When Ga2AlAsSe3 [P1] is calculated with r2SCAN, the volume of the conventional unit cell (Z = 1) is 169.5 Å³. We ran r2SCAN on Ti2ZnN [Cmcm] and found that its unit cell volume (Z = 4) is 202.4 Å³. When TlCuHfS3 [Cmcm] is calculated with HSE06, the cell volume (Z = 4) is 522.0 Å³. We ran r2SCAN on NaBa4Sb3O12 [Im-3m] and found that its cell volume V is 572.0 Å³ and its number of atoms in the cell is 40.